{"formula": "O5SrTi2", "sg": "Cmcm, no. 63", "case": "holes in the valence band", "xc": "r²SCAN + spin-orbit coupling", "max. power factor/τ (T = 300 K) [×10¹⁰ W/(m K² s)]": 16, "max. power factor/τ (T = 600 K) [×10¹⁰ W/(m K² s)]": 30, "max. power factor/τ (T = 900 K) [×10¹⁰ W/(m K² s)]": 45}
{"formula": "ClNTh", "sg": "P4/nmm, no. 129", "case": "holes in the valence band", "xc": "HSE06 + spin-orbit coupling", "max. power factor/τ (T = 300 K) [×10¹⁰ W/(m K² s)]": 35, "max. power factor/τ (T = 600 K) [×10¹⁰ W/(m K² s)]": 65, "max. power factor/τ (T = 900 K) [×10¹⁰ W/(m K² s)]": 83}
{"formula": "Ag5F8La", "sg": "I-4m2, no. 119", "case": "electrons in the conduction band", "xc": "HSE06 + spin-orbit coupling", "max. power factor/τ (T = 300 K) [×10¹⁰ W/(m K² s)]": 3.1, "max. power factor/τ (T = 600 K) [×10¹⁰ W/(m K² s)]": 8.6, "max. power factor/τ (T = 900 K) [×10¹⁰ W/(m K² s)]": 15}
{"formula": "BiAsSe3", "sg": "P21/m", "case": "electrons", "xc": "r²SCAN + spin-orbit coupling", "remark": "The undoped crystal's own electrons and holes change the coefficient by 10 μV/K or more up to 10¹⁹ per cm³ at 600 K and up to 10²⁰ at 900 K, and the second set's often at heavier doping and lower temperature too. Those values hang on the gap, and on giving electrons and holes the same relaxation time. r2SCAN usually makes a gap too narrow. HSE06 gives these bands a gap of 0.67 eV", "max. power factor/τ (T = 300 K) [×10¹⁰ W/(m K² s)]": 4.5, "max. power factor/τ (T = 600 K) [×10¹⁰ W/(m K² s)]": 14, "max. power factor/τ (T = 900 K) [×10¹⁰ W/(m K² s)]": 26}
{"formula": "CO7Sc2Si", "sg": "P-1, no. 2", "case": "holes in the valence band", "xc": "r²SCAN + spin-orbit coupling", "remark": "The holes are so heavy that they may hop rather than move in bands, which the calculation assumes", "max. power factor/τ (T = 300 K) [×10¹⁰ W/(m K² s)]": 9.5, "max. power factor/τ (T = 600 K) [×10¹⁰ W/(m K² s)]": 10, "max. power factor/τ (T = 900 K) [×10¹⁰ W/(m K² s)]": 9.5}
{"formula": "PbTe", "sg": "P63/mmc, no. 194", "case": "electrons in the conduction band", "xc": "r²SCAN + spin-orbit coupling", "remark": "The undoped crystal's own electrons and holes change the coefficient by 10 μV/K or more up to 10¹⁹ per cm³ at 300 K, up to 10²⁰ at 600 K and up to 10²⁰ at 900 K, and the second set's often at heavier doping and lower temperature too. Those values, of which some even have their sign reversed, hang on the overlap, and on giving electrons and holes the same relaxation time. r2SCAN can close a real gap. HSE06 gives these bands no gap", "max. power factor/τ (T = 600 K) [×10¹⁰ W/(m K² s)]": 18, "max. power factor/τ (T = 900 K) [×10¹⁰ W/(m K² s)]": 40}
{"formula": "PPtSc", "sg": "Pnma, no. 62", "case": "holes in the valence band", "xc": "r²SCAN + spin-orbit coupling", "remark": "The undoped crystal's own electrons and holes change the coefficient by 10 μV/K or more up to 10²⁰ per cm³ at 300 K, up to 10²¹ at 600 K and up to 10²¹ at 900 K, and the second set's often at heavier doping and lower temperature too. Those values, of which some even have their sign reversed, hang on the overlap, and on giving electrons and holes the same relaxation time. r2SCAN can close a real gap. HSE06 gives these bands no gap", "max. power factor/τ (T = 300 K) [×10¹⁰ W/(m K² s)]": 2.8, "max. power factor/τ (T = 600 K) [×10¹⁰ W/(m K² s)]": 9.8, "max. power factor/τ (T = 900 K) [×10¹⁰ W/(m K² s)]": 14}
{"formula": "Ba2La2ZnW2O12", "sg": "R-3", "case": "holes", "xc": "r²SCAN + spin-orbit coupling", "remark": "The holes are so heavy that they may hop rather than move in bands, which the calculation assumes", "max. power factor/τ (T = 300 K) [×10¹⁰ W/(m K² s)]": 12, "max. power factor/τ (T = 600 K) [×10¹⁰ W/(m K² s)]": 15, "max. power factor/τ (T = 900 K) [×10¹⁰ W/(m K² s)]": 13}
{"formula": "Ti2Ru3As2", "sg": "R3m", "case": "electrons", "xc": "HSE06 + spin-orbit coupling", "(S²σ/τ)_max at T = 300 K subject to abs(S) ≥ 100 μV/K [×10¹⁰ W/(m K² s)]": 16}
{"formula": "AgF4Y", "sg": "P4/mmm, no. 123", "case": "holes in the valence band", "xc": "HSE06 + spin-orbit coupling", "remark": "The holes are so heavy that they may hop rather than move in bands, which the calculation assumes", "max. power factor/τ (T = 300 K) [×10¹⁰ W/(m K² s)]": 10, "max. power factor/τ (T = 600 K) [×10¹⁰ W/(m K² s)]": 8.5, "max. power factor/τ (T = 900 K) [×10¹⁰ W/(m K² s)]": 7.5}
{"formula": "B2Ca2GeO7", "sg": "P-421m, no. 113", "case": "holes in the valence band", "xc": "HSE06 + spin-orbit coupling", "remark": "The holes are so heavy that they may hop rather than move in bands, which the calculation assumes", "max. power factor/τ (T = 300 K) [×10¹⁰ W/(m K² s)]": 16, "max. power factor/τ (T = 600 K) [×10¹⁰ W/(m K² s)]": 18, "max. power factor/τ (T = 900 K) [×10¹⁰ W/(m K² s)]": 19}
{"formula": "AlLiMo2O8", "sg": "P-1, no. 2", "case": "electrons in the conduction band", "xc": "HSE06 + spin-orbit coupling", "remark": "The electrons are so heavy that they may hop rather than move in bands, which the calculation assumes", "max. power factor/τ (T = 300 K) [×10¹⁰ W/(m K² s)]": 5.6, "max. power factor/τ (T = 600 K) [×10¹⁰ W/(m K² s)]": 6.5, "max. power factor/τ (T = 900 K) [×10¹⁰ W/(m K² s)]": 7.4}
{"formula": "Bi2O9SrTa2", "sg": "Cmc21, no. 36", "case": "holes in the valence band", "xc": "r²SCAN + spin-orbit coupling", "max. power factor/τ (T = 300 K) [×10¹⁰ W/(m K² s)]": 17, "max. power factor/τ (T = 600 K) [×10¹⁰ W/(m K² s)]": 29, "max. power factor/τ (T = 900 K) [×10¹⁰ W/(m K² s)]": 36}
{"formula": "Ca5N6Si2", "sg": "C2/m, no. 12", "case": "electrons in the conduction band", "xc": "r²SCAN + spin-orbit coupling", "max. power factor/τ (T = 300 K) [×10¹⁰ W/(m K² s)]": 8.8, "max. power factor/τ (T = 600 K) [×10¹⁰ W/(m K² s)]": 21, "max. power factor/τ (T = 900 K) [×10¹⁰ W/(m K² s)]": 33}
{"formula": "AsKZn", "sg": "P63/mmc, no. 194", "case": "holes in the valence band", "xc": "HSE06 + spin-orbit coupling", "max. power factor/τ (T = 300 K) [×10¹⁰ W/(m K² s)]": 8.1, "max. power factor/τ (T = 600 K) [×10¹⁰ W/(m K² s)]": 27, "max. power factor/τ (T = 900 K) [×10¹⁰ W/(m K² s)]": 50}
{"formula": "cubic CdF3K", "case": "holes in the valence band", "xc": "r²SCAN + spin-orbit coupling", "max. power factor/τ (T = 300 K) [×10¹⁰ W/(m K² s)]": 35, "max. power factor/τ (T = 600 K) [×10¹⁰ W/(m K² s)]": 64, "max. power factor/τ (T = 900 K) [×10¹⁰ W/(m K² s)]": 89}